First-principles data

Crystal & Symmetry & Method & Interband imaginary permittivity ε″ at 0.5 eV & Interband imaginary permittivity ε″ at 0.75 eV & Interband imaginary permittivity ε″ at 1 eV & Interband imaginary permittivity ε″ at 1.25 eV & Interband imaginary permittivity ε″ at 1.5 eV & Interband imaginary permittivity ε″ at 2 eV \\
\hline
AuNi3N & Cmmm & r2SCAN meta-GGA & 68 & 48 & 43 & 32 & 19 & 14 \\
NiGaGe & R$\bar{3}$m & r2SCAN meta-GGA & 65 & 25 & 14 & 11 & 10 & 11 \\